Compound  Space group  Theory  Result
hexagonal YNiIn  P-62m, #189  MACE-MPA-0 (machine-learned potential)  conventional cell volume (Z = 3) 184.5 Å³
tetragonal CmW4C4  I4/m, #87  r2SCAN  conventional cell volume (18 atoms) 228.6 Å³
orthorhombic Sc2SnO5  Cmcm, #63  r2SCAN+rVV10  conventional cell volume (32 atoms) 424.6 Å³
trigonal Ca2Ga2Se2S3  P-3m1, #164  HSE06+D3  conventional cell volume (9 atoms) 209.0 Å³